Calculated properties

At the PBE level, SiGe (R-3m, No. 166) shows a volume of the unit cell (hexagonal axes) of 265.5 Å³ and a number of formula units Z of 6.
According to r2SCAN, Zr2AlN (P6_3/mmc, No. 194) has a volume of the unit cell of 131.3 Å³, a number of formula units Z of 2 and a volume per atom of 16.41 Å³.